1. GaFeSiO5 (space group Pnma): DFT (r2SCAN) incompressibility 149 GPa
2. GaZnTe2I (space group C222_1): r²SCAN+rVV10 incompressibility 31 GPa
3. RuCoW8Ta10 (space group I4/mmm): DFT (PBEsol) incompressibility 263 GPa
4. MoW2V (space group F-43m): DFT (r2SCAN) incompressibility 279 GPa
5. InRb2Cs3Br6 (space group C2/m): r²SCAN+rVV10 incompressibility 16 GPa
6. GaAlIn2Te2Se2 (space group P1): DFT (PBEsol) incompressibility 24 GPa
7. In2Hg3Te6 (space group C2): DFT (r2SCAN) incompressibility 28 GPa
8. Rh6RuTi (space group P4/mmm): DFT (r2SCAN) incompressibility 268 GPa